crystal & symmetry & method & depth of the other spin channel's band edge below the valence band maximum [eV] & spin splitting between the conduction band edges [eV] \\
\hline
PtPdAgF6 & No. 102 & DFT (r2SCAN) & 0.98 & 0.50 \\
Ta2Zn2CuO8 & No. 15 & r2SCAN+U & 0.17 & 2.27 \\
CeLaCs2S4 & No. 164 & r2SCAN+rVV10 & 2.08 & 0.06 \\
NpCsI4 & No. 15 & r2SCAN+U & 0.48 & 0.80 \\
TiEuO3Cl & No. 12 & DFT (r2SCAN) & 0.50 & 2.90 \\
Cr2CoSe4 & No. 227 & DFT (r2SCAN) & 0.20 & 0.60 \\
PuBaF6 & No. 166 & r2SCAN+U & 2.05 & 0.98 \\
Mn7P6O24 & No. 2 & r2SCAN+U & 0.23 & 2.38 \\
Cs2NaEuF6 & Fm-3m & DFT (r2SCAN) & 1.89 & 3.74 \\
Zn3Al2Cr12Se24 & I-4m2 & DFT (r2SCAN) & 0.15 & 0.10 \\
MnMg30CaO32 & No. 123 & r2SCAN+U & 1.91 & 0.08 \\
ferrobustamite (FeCaSi2O6) & - & r2SCAN+U & 1.27 & 0.12 \\